Calculated properties

When tetragonal Al1 Cu4 Rh2 Ti5 (I4mm, tetragonal) is calculated with MACE-MPA-0 (machine-learned potential), the unit-cell volume (Z = 2) is 347.0 Å³.